Calculated properties

Co₆P₅Zr₃ (space group Pmmn, #59); DFT (r2SCAN); magnetic moment 0.65 μB/formula unit
IrRb₄S₄ (space group C2/m, #12); hybrid DFT (HSE06) (remark: not the ground state); magnetic moment 3.00 μB/formula unit
H₃InO₄Sr (space group P1, #1); DFT-PBEsol; magnetic moment 0.00 μB/formula unit
BiCl₂CuS (space group Cmcm, #63); vdW-DF3-opt2; magnetic moment 0.00 μB/formula unit
ReS₈TaW₂ (space group P6̄m2, #187); optB88-vdW; magnetic moment 0.27 μB/formula unit
GeHgIr₄Mn₂ (space group R3̄m, #166); DFT (LDA) (remark: another spin order may be lower); magnetic moment 8.06 μB/formula unit
AgO₁₅V₆ (space group P1̄, #2); r2SCAN+U; magnetic moment 1.00 μB/formula unit
Br₄CuLiTl (space group P1̄, #2); r2SCAN+U+rVV10; magnetic moment 0.00 μB/formula unit